Computed values

* C14H14N4O6 in P-1, No. 2: rVV10 unit-cell volume 334.6 Å³, number of atoms in the cell 38
* Mg3Ag3Ga8 in Pm-3m, No. 221: DFT (r2SCAN) cell volume 270.9 Å³, number of formula units Z 1, volume per atom 19.35 Å³